{"compound": "Sr2ZnO3", "space_group": "No. 62", "system": "point defect Li_Sr, site 4c at 0.22 0.25 0.95", "method": "r2SCAN with HSE06 band edges", "remark": "further charges may be stable", "full width at half maximum of the emission band at 300 K for electron capture at charge 0 [eV]": 0.55}
{"compound": "C12H16K2MgN12O16", "space_group": "No. 12", "method": "r2SCAN+rVV10", "zz component of the K electric-field-gradient tensor in its principal axis system [×10²¹ V/m²]": -1.33, "asymmetry parameter η of the K EFG tensor": 0.46, "K NQCC (absolute value) [MHz]": 1.93, "highest NQR transition frequency for K [MHz]": 1.00, "zz component of the Mg electric-field-gradient tensor in its principal axis system [×10²¹ V/m²]": -0.64, "asymmetry parameter η of the Mg EFG tensor": 0.35}
{"compound": "γ-InSe", "space_group": "No. 160", "system": "point defect F_Se, site 3a at 0 0 0.28", "method": "r2SCAN+rVV10 with HSE06 band edges", "remark": "further charges may be stable", "ZPL (h⁺ capture at q = -1) [eV]": 0.78, "relaxation energy for hole capture in charge state -1 [eV]": 0.29, "mean phonon energy of the q → q + 1 hole-capture transition with q = -1 [meV]": 15, "classical activation energy for non-radiative capture of a hole by the defect with charge -1 [eV]": 0.20, "Eem (radiative h⁺ capture, initial charge -1) [eV]": 0.49, "PL FWHM (300 K, hole capture, initial charge -1) [eV]": 0.29}
{"compound": "kesterite Ag2ZnSiS4", "method": "PBEsol", "average volume per atom [Å3/atom]": 20.2}
{"compound": "Sr2Pt3ZnAl4", "space_group": "No. 115", "method": "r²SCAN", "plasma frequency [eV]": 4.68, "root mean square (RMS) electron velocity on the Fermi surface [×10⁵ m/s]": 5.71, "product of electrical resistivity ρ and carrier mean free path λ [×10⁻¹⁶ Ω m²]": 13.6, "minimum plasma frequency [eV]": 3.23, "ωp,max [eV]": 5.26, "electrical resistivity times electron mean free path (ρ·λ) for transport along the best axis [×10⁻¹⁶ Ω m²]": 10.7}
{"compound": "K2CaPbF6", "space_group": "P21/c", "method": "r²SCAN", "energy above the convex hull [meV atom⁻¹]": 20, "cohesive energy Ec [eV per atom]": 4.38, "crystal density [g/cc]": 4.05, "heat of formation with spin-orbit effects included [eV per atom]": -3.159}
{"compound": "AlZr3N2", "space_group": "P63/mmc", "method": "r²SCAN", "worst-axis resistivity scaling figure of merit ρ0 × λ [×10⁻¹⁶ Ω m²]": 31.1}
{"compound": "ZrVP", "space_group": "No. 62", "method": "r²SCAN", "zz component of the Zr electric-field-gradient tensor in its principal axis system [×10²¹ V/m²]": -1.77, "asymmetry parameter η of the Zr EFG tensor": 0.92, "Zr NQCC (absolute value) [MHz]": 7.52, "highest NQR transition frequency for Zr [MHz]": 2.02, "zz component of the V electric-field-gradient tensor in its principal axis system [×10²¹ V/m²]": -2.70, "asymmetry parameter η of the V EFG tensor": 0.03}